Al(SO4)(OH) (C2/c), holes
functional: r2SCAN + spin-orbit coupling
S (300 K, doping 1e+18 cm⁻³): 716 μV K⁻¹
S (300 K, doping 1e+19 cm⁻³): 518 μV K⁻¹
S (300 K, doping 1e+20 cm⁻³): 321 μV K⁻¹
S (300 K, doping 1e+21 cm⁻³): 136 μV K⁻¹

BiScTeO6 (P-31c), holes
functional: r2SCAN + spin-orbit coupling
S (300 K, doping 1e+18 cm⁻³): 430 μV K⁻¹
S (300 K, doping 1e+19 cm⁻³): 237 μV K⁻¹
S (300 K, doping 1e+20 cm⁻³): 82 μV K⁻¹
S (300 K, doping 1e+21 cm⁻³): 48 μV K⁻¹

Cs<sub>2</sub>LiScI<sub>6</sub> (P-3m1, #164), p-type conduction
functional: r2SCAN + spin-orbit coupling
S (300 K, doping 1e+18 cm⁻³): 592 μV K⁻¹
S (300 K, doping 1e+19 cm⁻³): 395 μV K⁻¹
S (300 K, doping 1e+20 cm⁻³): 208 μV K⁻¹
S (300 K, doping 1e+21 cm⁻³): 84 μV K⁻¹

Rb<sub>2</sub>Pt<sub>3</sub>S<sub>4</sub> (Fmmm, #69), free carriers (electrons)
functional: r2SCAN + spin-orbit coupling
S (300 K, doping 1e+18 cm⁻³): -601 μV K⁻¹
S (300 K, doping 1e+19 cm⁻³): -404 μV K⁻¹
S (300 K, doping 1e+20 cm⁻³): -220 μV K⁻¹
S (300 K, doping 1e+21 cm⁻³): -84 μV K⁻¹

RbSrPO4 (Pnma), holes
functional: HSE06 + spin-orbit coupling
S (300 K, doping 1e+18 cm⁻³): 655 μV K⁻¹
S (300 K, doping 1e+19 cm⁻³): 457 μV K⁻¹
S (300 K, doping 1e+20 cm⁻³): 266 μV K⁻¹
S (300 K, doping 1e+21 cm⁻³): 124 μV K⁻¹

Ba3SnP3 (P21/c), electrons
functional: HSE06 + spin-orbit coupling
S (300 K, doping 1e+18 cm⁻³): -527 μV K⁻¹
S (300 K, doping 1e+19 cm⁻³): -331 μV K⁻¹
S (300 K, doping 1e+20 cm⁻³): -154 μV K⁻¹
S (300 K, doping 1e+21 cm⁻³): -47 μV K⁻¹

K<sub>2</sub>PbBe<sub>2</sub>F<sub>8</sub> (R-3m, #166), free carriers (electrons)
functional: r2SCAN + spin-orbit coupling
S (300 K, doping 1e+18 cm⁻³): -719 μV K⁻¹
S (300 K, doping 1e+19 cm⁻³): -521 μV K⁻¹
S (300 K, doping 1e+20 cm⁻³): -324 μV K⁻¹
S (300 K, doping 1e+21 cm⁻³): -137 μV K⁻¹

X2-Y<sub>2</sub>SiO<sub>5</sub>, free carriers (electrons)
functional: HSE06 + spin-orbit coupling
S (300 K, doping 1e+18 cm⁻³): -418 μV K⁻¹
S (300 K, doping 1e+19 cm⁻³): -226 μV K⁻¹
S (300 K, doping 1e+20 cm⁻³): -78 μV K⁻¹
S (300 K, doping 1e+21 cm⁻³): -11 μV K⁻¹

inverse perovskite Yb<sub>3</sub>PbO, p-type conduction
functional: r2SCAN + spin-orbit coupling
remark: The undoped crystal's own electrons and holes change the coefficient by 10 μV/K or more up to 10²¹ per cm³ at 300 K, up to 10²¹ at 600 K and up to 10²¹ at 900 K, and the second set's often at heavier doping and lower temperature too. Those values, of which some even have their sign reversed, hang on the overlap, and on giving electrons and holes the same relaxation time. r2SCAN can close a real gap; The holes are so heavy that they may hop rather than move in bands, which the calculation assumes
S (300 K, doping 1e+18 cm⁻³): -65 μV K⁻¹
S (300 K, doping 1e+19 cm⁻³): -65 μV K⁻¹
S (300 K, doping 1e+20 cm⁻³): -66 μV K⁻¹
S (300 K, doping 1e+21 cm⁻³): -72 μV K⁻¹

Ba2SrCaSe4 (P2/m), holes
functional: HSE06 + spin-orbit coupling
S (300 K, doping 1e+18 cm⁻³): 489 μV K⁻¹
S (300 K, doping 1e+19 cm⁻³): 297 μV K⁻¹
S (300 K, doping 1e+20 cm⁻³): 134 μV K⁻¹
S (300 K, doping 1e+21 cm⁻³): 43 μV K⁻¹

Zn<sub>2</sub>OSe (I-42d, #122), free carriers (electrons)
functional: r2SCAN + spin-orbit coupling
S (300 K, doping 1e+18 cm⁻³): -240 μV K⁻¹
S (300 K, doping 1e+19 cm⁻³): -86 μV K⁻¹
S (300 K, doping 1e+20 cm⁻³): -23 μV K⁻¹

AuInS (P2<sub>1</sub>/c, #14), p-type conduction
functional: r2SCAN + spin-orbit coupling
remark: The undoped crystal's own electrons and holes change the coefficient by 10 μV/K or more up to 10¹⁸ per cm³ at 900 K, and the second set's often at heavier doping and lower temperature too. Those values hang on the gap, and on giving electrons and holes the same relaxation time. r2SCAN usually makes a gap too narrow. HSE06 gives these bands a gap of 1.37 eV
S (300 K, doping 1e+18 cm⁻³): 505 μV K⁻¹
S (300 K, doping 1e+19 cm⁻³): 311 μV K⁻¹
S (300 K, doping 1e+20 cm⁻³): 151 μV K⁻¹
S (300 K, doping 1e+21 cm⁻³): 60 μV K⁻¹

PbFCl-type LaSF, p-type conduction
functional: HSE06 + spin-orbit coupling
S (300 K, doping 1e+18 cm⁻³): 591 μV K⁻¹
S (300 K, doping 1e+19 cm⁻³): 394 μV K⁻¹
S (300 K, doping 1e+20 cm⁻³): 205 μV K⁻¹
S (300 K, doping 1e+21 cm⁻³): 75 μV K⁻¹

ordered In<sub>0.125</sub>Ga<sub>0.875</sub>Sb (F-43m, #216), free carriers (electrons)
functional: r2SCAN + spin-orbit coupling
remark: The undoped crystal's own electrons and holes change the coefficient by 10 μV/K or more up to 10¹⁸ per cm³ at 600 K and up to 10¹⁹ at 900 K, and the second set's often at heavier doping and lower temperature too. Those values hang on the gap, and on giving electrons and holes the same relaxation time. r2SCAN usually makes a gap too narrow. HSE06 gives these bands a gap of 0.42 eV
S (300 K, doping 1e+18 cm⁻³): -69 μV K⁻¹
S (300 K, doping 1e+19 cm⁻³): -80 μV K⁻¹
S (300 K, doping 1e+20 cm⁻³): -78 μV K⁻¹

InNbO<sub>3</sub> (R-3, #148), free carriers (electrons)
functional: HSE06 + spin-orbit coupling
S (300 K, doping 1e+18 cm⁻³): -718 μV K⁻¹
S (300 K, doping 1e+19 cm⁻³): -520 μV K⁻¹
S (300 K, doping 1e+20 cm⁻³): -322 μV K⁻¹
S (300 K, doping 1e+21 cm⁻³): -128 μV K⁻¹

La<sub>2</sub>MgPdO<sub>6</sub> (P2<sub>1</sub>/c, #14), free carriers (electrons)
functional: HSE06 + spin-orbit coupling
S (300 K, doping 1e+18 cm⁻³): -642 μV K⁻¹
S (300 K, doping 1e+19 cm⁻³): -444 μV K⁻¹
S (300 K, doping 1e+20 cm⁻³): -251 μV K⁻¹
S (300 K, doping 1e+21 cm⁻³): -91 μV K⁻¹

BaBiO<sub>2</sub>(NO<sub>3</sub>) (Cm, #8), free carriers (electrons)
functional: r2SCAN + spin-orbit coupling
S (300 K, doping 1e+18 cm⁻³): -658 μV K⁻¹
S (300 K, doping 1e+19 cm⁻³): -460 μV K⁻¹
S (300 K, doping 1e+20 cm⁻³): -265 μV K⁻¹
S (300 K, doping 1e+21 cm⁻³): -91 μV K⁻¹

Cu2CdGeS4 (I-42m), holes
functional: r2SCAN + spin-orbit coupling
remark: The undoped crystal's own electrons and holes change the coefficient by 10 μV/K or more up to 10¹⁹ per cm³ at 900 K, and the second set's often at heavier doping and lower temperature too. Those values hang on the gap, and on giving electrons and holes the same relaxation time. r2SCAN usually makes a gap too narrow. HSE06 gives these bands a gap of 1.60 eV
S (300 K, doping 1e+18 cm⁻³): 600 μV K⁻¹
S (300 K, doping 1e+19 cm⁻³): 404 μV K⁻¹
S (300 K, doping 1e+20 cm⁻³): 224 μV K⁻¹
S (300 K, doping 1e+21 cm⁻³): 78 μV K⁻¹

Ca<sub>6</sub>AlN<sub>5</sub> (P6<sub>3</sub>/mcm, #193), free carriers (electrons)
functional: r2SCAN + spin-orbit coupling
remark: The undoped crystal's own electrons and holes change the coefficient by 10 μV/K or more up to 10¹⁸ per cm³ at 900 K, and the second set's often at heavier doping and lower temperature too. Those values hang on the gap, and on giving electrons and holes the same relaxation time. r2SCAN usually makes a gap too narrow
S (300 K, doping 1e+18 cm⁻³): -373 μV K⁻¹
S (300 K, doping 1e+19 cm⁻³): -186 μV K⁻¹
S (300 K, doping 1e+20 cm⁻³): -57 μV K⁻¹

wittichenite-type Cu<sub>3</sub>SbS<sub>3</sub>, p-type conduction
functional: HSE06 + spin-orbit coupling
S (300 K, doping 1e+18 cm⁻³): 575 μV K⁻¹
S (300 K, doping 1e+19 cm⁻³): 380 μV K⁻¹
S (300 K, doping 1e+20 cm⁻³): 204 μV K⁻¹
S (300 K, doping 1e+21 cm⁻³): 81 μV K⁻¹

AgZn<sub>2</sub>AlSe<sub>4</sub> (I-42m, #121), free carriers (electrons)
functional: r2SCAN + spin-orbit coupling
S (300 K, doping 1e+18 cm⁻³): -248 μV K⁻¹
S (300 K, doping 1e+19 cm⁻³): -91 μV K⁻¹
S (300 K, doping 1e+20 cm⁻³): -24 μV K⁻¹

ScNbO4 (Pnc2), electrons
functional: r2SCAN + spin-orbit coupling
S (300 K, doping 1e+18 cm⁻³): -686 μV K⁻¹
S (300 K, doping 1e+19 cm⁻³): -489 μV K⁻¹
S (300 K, doping 1e+20 cm⁻³): -296 μV K⁻¹
S (300 K, doping 1e+21 cm⁻³): -135 μV K⁻¹

Mg6PdO8 (Fm-3m), electrons
functional: r2SCAN + spin-orbit coupling
S (300 K, doping 1e+18 cm⁻³): -568 μV K⁻¹
S (300 K, doping 1e+19 cm⁻³): -371 μV K⁻¹
S (300 K, doping 1e+20 cm⁻³): -184 μV K⁻¹
S (300 K, doping 1e+21 cm⁻³): -54 μV K⁻¹

ordered Ga<sub>0.875</sub>Al<sub>0.125</sub>P (F-43m, #216), p-type conduction
functional: HSE06 + spin-orbit coupling
S (300 K, doping 1e+18 cm⁻³): 514 μV K⁻¹
S (300 K, doping 1e+19 cm⁻³): 321 μV K⁻¹
S (300 K, doping 1e+20 cm⁻³): 154 μV K⁻¹
S (300 K, doping 1e+21 cm⁻³): 45 μV K⁻¹

C<sub>2</sub>H<sub>3</sub>KS<sub>3</sub> (P2<sub>1</sub>/c, #14), p-type conduction
functional: r2SCAN + spin-orbit coupling
remark: The holes are so heavy that they may hop rather than move in bands, which the calculation assumes
S (300 K, doping 1e+18 cm⁻³): 746 μV K⁻¹
S (300 K, doping 1e+19 cm⁻³): 548 μV K⁻¹
S (300 K, doping 1e+20 cm⁻³): 349 μV K⁻¹
S (300 K, doping 1e+21 cm⁻³): 146 μV K⁻¹

double perovskite Sr<sub>2</sub>LuNbO<sub>6</sub>, free carriers (electrons)
functional: r2SCAN + spin-orbit coupling
S (300 K, doping 1e+18 cm⁻³): -540 μV K⁻¹
S (300 K, doping 1e+19 cm⁻³): -349 μV K⁻¹
S (300 K, doping 1e+20 cm⁻³): -206 μV K⁻¹
S (300 K, doping 1e+21 cm⁻³): -102 μV K⁻¹

orthorhombic YAlO<sub>3</sub>, p-type conduction
functional: HSE06 + spin-orbit coupling
S (300 K, doping 1e+18 cm⁻³): 638 μV K⁻¹
S (300 K, doping 1e+19 cm⁻³): 442 μV K⁻¹
S (300 K, doping 1e+20 cm⁻³): 260 μV K⁻¹
S (300 K, doping 1e+21 cm⁻³): 130 μV K⁻¹

RbSc<sub>3</sub>F<sub>10</sub> (Pmma, #51), p-type conduction
functional: r2SCAN + spin-orbit coupling
remark: The holes are so heavy that they may hop rather than move in bands, which the calculation assumes
S (300 K, doping 1e+18 cm⁻³): 768 μV K⁻¹
S (300 K, doping 1e+19 cm⁻³): 570 μV K⁻¹
S (300 K, doping 1e+20 cm⁻³): 371 μV K⁻¹
S (300 K, doping 1e+21 cm⁻³): 169 μV K⁻¹

3R-MoSe<sub>2</sub>, p-type conduction
functional: HSE06 + spin-orbit coupling
S (300 K, doping 1e+18 cm⁻³): 474 μV K⁻¹
S (300 K, doping 1e+19 cm⁻³): 279 μV K⁻¹
S (300 K, doping 1e+20 cm⁻³): 110 μV K⁻¹
S (300 K, doping 1e+21 cm⁻³): 47 μV K⁻¹

KCdSb (P4/nmm), electrons
functional: HSE06 + spin-orbit coupling
S (300 K, doping 1e+18 cm⁻³): -240 μV K⁻¹
S (300 K, doping 1e+19 cm⁻³): -192 μV K⁻¹
S (300 K, doping 1e+20 cm⁻³): -47 μV K⁻¹

Ba4Ta2O9 (P63/m), electrons
functional: r2SCAN + spin-orbit coupling
S (300 K, doping 1e+18 cm⁻³): -615 μV K⁻¹
S (300 K, doping 1e+19 cm⁻³): -417 μV K⁻¹
S (300 K, doping 1e+20 cm⁻³): -225 μV K⁻¹
S (300 K, doping 1e+21 cm⁻³): -62 μV K⁻¹

ordered Ba<sub>0.75</sub>Sr<sub>0.25</sub>TiO<sub>3</sub> (I4mm, #107), p-type conduction
functional: HSE06 + spin-orbit coupling
S (300 K, doping 1e+18 cm⁻³): 632 μV K⁻¹
S (300 K, doping 1e+19 cm⁻³): 435 μV K⁻¹
S (300 K, doping 1e+20 cm⁻³): 242 μV K⁻¹
S (300 K, doping 1e+21 cm⁻³): 72 μV K⁻¹